First-principles data

Formula; Symmetry; Theory; Conventional cell volume (Z = 2) [Å³]
In10AlGaN12; I-42m; PBEsol; 703.4